Calculated properties

rocksalt rubidium hydride (RbH) / GGA-PBEsol (remark: doubtful) / linear CTE α$_{avg}$ (300 K): 37.47 ×10⁻⁶ K⁻¹ / mean Gruneisen parameter ⟨γ⟩ (300 K): 1.128 / C$_P$(T = 300 K): 40.60 J/(mol K) / S(298.15 K): 62.96 J/(mol K)